Calculated properties

Within r2SCAN meta-GGA, BaSO4 (P6222) is found to have a magnetization M of 0.0 Bohr magnetons per atom. Within r2SCAN meta-GGA, tetragonal lithium metaborate is found to have a magnetization M of 0.0 Bohr magnetons per atom. zinc-blende gallium(III) nitride was studied in r2SCAN+rVV10, where its magnetization M equals 0.0 Bohr magnetons per atom. Pt<sub>5</sub>B<sub>2</sub> (C2/c) was studied in r2SCAN meta-GGA, where its magnetization M equals 0.0 Bohr magnetons per atom. AuUCsSe<sub>3</sub> (Cmcm) was studied in r2SCAN meta-GGA, where its magnetization M equals 0.3 Bohr magnetons per atom. Within r2SCAN meta-GGA, Ga<sub>4</sub>Pb<sub>2</sub>SiO<sub>10</sub> (Fdd2) is found to have a magnetization M of 0.0 Bohr magnetons per atom. Within r2SCAN meta-GGA, ZnTaTi<sub>2</sub> (P4/mmm) is found to have a magnetization M of 0.4 Bohr magnetons per atom. Within r2SCAN meta-GGA, Nb<sub>2</sub>CrSe<sub>4</sub> (C2/m) is found to have a magnetization M of 0.0 Bohr magnetons per atom. Co<sub>3</sub>Si (Fm-3m) was studied in PBEsol+SOC, where its magnetization M equals 0.9 Bohr magnetons per atom. PbMg<sub>2</sub>SiP<sub>4</sub> (I-4) was studied in r2SCAN meta-GGA, where its magnetization M equals 0.0 Bohr magnetons per atom. Co<sub>6</sub>ZrSi<sub>6</sub> (P6/mmm) was studied in r2SCAN meta-GGA, where its magnetization M equals 0.0 Bohr magnetons per atom. Within r2SCAN meta-GGA, VMoTi<sub>2</sub>N<sub>4</sub> (P3m1) is found to have a magnetization M of 0.2 Bohr magnetons per atom. Al<sub>5</sub>Ni<sub>2</sub>Nd (Immm) was studied in GGA-PBEsol, where its magnetization M equals 0.4 Bohr magnetons per atom. Within r2SCAN meta-GGA, Al<sub>2</sub>PtRhNi<sub>2</sub>Ti<sub>2</sub> (P-4m2) is found to have a magnetization M of 0.0 Bohr magnetons per atom. Within r2SCAN+U+rVV10, V<sub>2</sub>ICl<sub>5</sub> (P1) is found to have a magnetization M of 0.0 Bohr magnetons per atom. AlNiAgF<sub>6</sub> (P-31c) was studied in r2SCAN+U, where its magnetization M equals 0.2 Bohr magnetons per atom. Mo<sub>2</sub>HfY<sub>2</sub>Ge<sub>4</sub> (P2<sub>1</sub>/c) was studied in r2SCAN meta-GGA, where its magnetization M equals 0.0 Bohr magnetons per atom. Within r2SCAN meta-GGA, Pt2ScO6 (P-31m) is found to have a magnetization M of 0.1 Bohr magnetons per atom. Hf<sub>3</sub>Al<sub>10</sub>Ga<sub>6</sub>Gd<sub>12</sub>O<sub>48</sub> (R-3) was studied in r2SCAN meta-GGA (remark: the magnetic order is undecided), where its magnetization M equals 0.0 Bohr magnetons per atom. Within r2SCAN+U, Co<sub>2</sub>Sr<sub>5</sub>F<sub>16</sub> (Ccce) is found to have a magnetization M of 0.0 Bohr magnetons per atom. Within r2SCAN meta-GGA, ZnFeMn (I4mm) is found to have a magnetization M of 2.1 Bohr magnetons per atom. AuZr (P4/mmm) was studied in r2SCAN meta-GGA, where its magnetization M equals 0.0 Bohr magnetons per atom. NiFeAs (Pm) was studied in r2SCAN meta-GGA, where its magnetization M equals 0.0 Bohr magnetons per atom. Within r2SCAN meta-GGA, SnCs<sub>4</sub>Br<sub>6</sub> (R-3c) is found to have a magnetization M of 0.0 Bohr magnetons per atom. MnZnY<sub>2</sub>O<sub>6</sub> (P2<sub>1</sub>/c) was studied in r2SCAN+U, where its magnetization M equals 0.3 Bohr magnetons per atom. WRu<sub>2</sub>O<sub>6</sub> (Pna2<sub>1</sub>) was studied in r2SCAN+U, where its magnetization M equals 0.0 Bohr magnetons per atom. zircon-type gadolinium orthoarsenate (applied [110]–[001] shear of +3.38%) was studied in PBE0, where its magnetization M equals 1.2 Bohr magnetons per atom. Ag<sub>5</sub>NaCl<sub>12</sub> (P-1) was studied in r2SCAN+rVV10, where its magnetization M equals 0.0 Bohr magnetons per atom. Within GGA-PBEsol, Sn<sub>5</sub>Pd<sub>4</sub>Fe<sub>2</sub>Ti<sub>2</sub>Zr<sub>3</sub> (P4<sub>2</sub>/nmc) is found to have a magnetization M of 0.0 Bohr magnetons per atom. Within revPBE, rock-salt europium monosulfide (Fm-3m) is found to have a magnetization M of 3.5 Bohr magnetons per atom. As measured, it has a saturation moment per atom of 3.45 μB. Within r2SCAN meta-GGA, AgSc<sub>3</sub>C (I4/mcm) is found to have a magnetization M of 0.1 Bohr magnetons per atom. PuAcCaO<sub>6</sub> (P-31c) was studied in r2SCAN+U, where its magnetization M equals 0.0 Bohr magnetons per atom.